Calculated properties

tetragonal SrZn4Si3 in P4/mmm, No. 123 by r²SCAN → strontium electric field gradient (V_zz) 1.95 ×10²¹ V/m², asymmetry parameter η of the Sr EFG tensor 0.00, absolute value of eQV_zz/h at the strontium nucleus 14.4 MHz, position of the highest-frequency peak in the strontium NQR spectrum 2.40 MHz, zinc electric field gradient (V_zz) -1.61 ×10²¹ V/m², asymmetry parameter η of the Zn EFG tensor 0.70
Cu2Cr2O7 in C2/c by r2SCAN+U → copper electric field gradient (V_zz) 12.4 ×10²¹ V/m², asymmetry parameter η of the Cu EFG tensor 0.98, absolute value of eQV_zz/h at the copper nucleus 65.8 MHz, position of the highest-frequency peak in the copper NQR spectrum 37.8 MHz, chromium electric field gradient (V_zz) -5.59 ×10²¹ V/m², asymmetry parameter η of the Cr EFG tensor 0.26
TlAgPbAs2S5 in P-1 by r2SCAN+rVV10 → thallium electric field gradient (V_zz) -12.7 ×10²¹ V/m², asymmetry parameter η of the Tl EFG tensor 0.84, silver electric field gradient (V_zz) 9.27 ×10²¹ V/m², asymmetry parameter η of the Ag EFG tensor 0.45, lead electric field gradient (V_zz) -9.11 ×10²¹ V/m², asymmetry parameter η of the Pb EFG tensor 0.48
monoclinic Sr2Mn2SnO8 in C2/m, No. 12 by r2SCAN+U → strontium electric field gradient (V_zz) -11.5 ×10²¹ V/m², asymmetry parameter η of the Sr EFG tensor 0.50, absolute value of eQV_zz/h at the strontium nucleus 85.1 MHz, position of the highest-frequency peak in the strontium NQR spectrum 13.9 MHz, manganese electric field gradient (V_zz) -4.04 ×10²¹ V/m², asymmetry parameter η of the Mn EFG tensor 0.83
rhombohedral BaZnF6 in R-3m, No. 166 by r²SCAN → barium electric field gradient (V_zz) -2.27 ×10²¹ V/m², asymmetry parameter η of the Ba EFG tensor 0.00, absolute value of eQV_zz/h at the barium nucleus 13.0 MHz, position of the highest-frequency peak in the barium NQR spectrum 6.49 MHz, zinc electric field gradient (V_zz) -0.48 ×10²¹ V/m², asymmetry parameter η of the Zn EFG tensor 0.00
monoclinic LiTlPbCl4 in P21/m, No. 11 by r2SCAN+rVV10 → lithium electric field gradient (V_zz) -0.032 ×10²¹ V/m², asymmetry parameter η of the Li EFG tensor 0.06, absolute value of eQV_zz/h at the lithium nucleus 0.031 MHz, position of the highest-frequency peak in the lithium NQR spectrum 0.016 MHz, thallium electric field gradient (V_zz) -6.73 ×10²¹ V/m², asymmetry parameter η of the Tl EFG tensor 0.39
tetragonal TaNi6In in P4/mmm, No. 123 by r²SCAN → tantalum electric field gradient (V_zz) 3.16 ×10²¹ V/m², asymmetry parameter η of the Ta EFG tensor 0.00, absolute value of eQV_zz/h at the tantalum nucleus 243 MHz, position of the highest-frequency peak in the tantalum NQR spectrum 52.0 MHz, indium electric field gradient (V_zz) 1.27 ×10²¹ V/m², asymmetry parameter η of the In EFG tensor 0.00
orthorhombic Ba2PN3 in Cmce, No. 64 by r²SCAN → phosphorus electric field gradient (V_zz) -6.17 ×10²¹ V/m², asymmetry parameter η of the P EFG tensor 0.46
orthorhombic CoGaAl2 in Cmcm, No. 63 by r²SCAN → cobalt electric field gradient (V_zz) -4.27 ×10²¹ V/m², asymmetry parameter η of the Co EFG tensor 0.98, absolute value of eQV_zz/h at the cobalt nucleus 43.4 MHz, position of the highest-frequency peak in the cobalt NQR spectrum 8.34 MHz, gallium electric field gradient (V_zz) -8.71 ×10²¹ V/m², asymmetry parameter η of the Ga EFG tensor 0.48
tetragonal SrCoI4 in I41/amd, No. 141 by r2SCAN+U+rVV10 → strontium electric field gradient (V_zz) 0.149 ×10²¹ V/m², asymmetry parameter η of the Sr EFG tensor 0.00, absolute value of eQV_zz/h at the strontium nucleus 1.10 MHz, position of the highest-frequency peak in the strontium NQR spectrum 0.183 MHz, cobalt electric field gradient (V_zz) -1.94 ×10²¹ V/m², asymmetry parameter η of the Co EFG tensor 0.00
trigonal YbCrTeO6 in P-31c, No. 163 by r2SCAN+U → oxygen electric field gradient (V_zz) 9.93 ×10²¹ V/m², asymmetry parameter η of the O EFG tensor 0.76, absolute value of eQV_zz/h at the oxygen nucleus 6.15 MHz, position of the highest-frequency peak in the oxygen NQR spectrum 1.69 MHz
orthorhombic CaNi6Ga6 in Immm, No. 71 by r²SCAN → calcium electric field gradient (V_zz) -1.40 ×10²¹ V/m², asymmetry parameter η of the Ca EFG tensor 0.17, absolute value of eQV_zz/h at the calcium nucleus 1.38 MHz, position of the highest-frequency peak in the calcium NQR spectrum 0.296 MHz